Computed values

an estimate of Ce³⁺'s light (r2SCAN+U ΔSCF and a learned potential's force constants) gives tetragonal yttrium oxyfluoride in P4/nmm an estimated Ce³⁺ Stokes shift of 0.12 eV and an estimated spectral width of each of the two luminescence bands of trivalent cerium at 300 K of 150 meV.
r2SCAN+rVV10 gives FrCuHfSe3 in P21/m a mean atoms-in-molecules (AIM) basin volume for Fr of 40.5 Å^3, a mean atoms-in-molecules (AIM) basin volume for Cu of 13.7 Å^3, a mean atoms-in-molecules (AIM) basin volume for Hf of 13.2 Å^3 and a mean atoms-in-molecules (AIM) basin volume for Se of 32.2 Å^3.
r2SCAN meta-GGA gives B2 NiSi in Pm-3m an interband ε$_{2}$ at 0.5 eV of 24, an interband ε$_{2}$ at 0.75 eV of 36, an interband ε$_{2}$ at 1 eV of 52, an interband ε$_{2}$ at 1.25 eV of 48, an interband ε$_{2}$ at 1.5 eV of 39 and an interband ε$_{2}$ at 2 eV of 19.
r2SCAN meta-GGA predicts that RhRu$_{3}$Hf$_{4}$ in I4/mmm has a n(Hf 5d) per atom summed over filled states of 2.8, an E$_{F}$-referenced center of mass of the occupied Hf 5d partial DOS of -3.34 eV, a n(Ru 4d) per atom summed over filled states of 7.4, an E$_{F}$-referenced center of mass of the occupied Ru 4d partial DOS of -3.08 eV, a n(Rh 4d) per atom summed over filled states of 8.3 and an E$_{F}$-referenced center of mass of the occupied Rh 4d partial DOS of -3.64 eV.
G₀W₀@PBEsol predicts that awaruite (Ni$_{3}$Fe) has a τ$_{e}$ at 2 eV (G₀W₀, PBEsol starting point) of 3.4 fs, an electron IMFP at 2 eV from PBEsol-based G0W0 of 3.3 nm, an electron IMFP at 5 eV from PBEsol-based G0W0 of 1.5 nm, a τ$_{h}$ at 2 eV (G₀W₀, PBEsol starting point) of 2.5 fs, a hole inelastic mean free path at 2 eV (G0W0 on top of PBEsol) of 0.5 nm and a ratio of majority-spin to minority-spin electron inelastic mean free paths at 2 eV (G0W0 on PBEsol) of 10.37.
r2SCAN meta-GGA predicts that MgPt6Sn in P4/mmm has a ρλ figure of merit along the worst transport axis of 11.1 ×10⁻¹⁶ Ω m².
r2SCAN meta-GGA predicts that B2 CdTm has a bulk elastic modulus of 67 GPa.
r2SCAN meta-GGA gives AuLaSi in P$\bar{6}$m2 a NN Au–Si separation of 2.51 Å and a NN La–Si separation of 3.31 Å.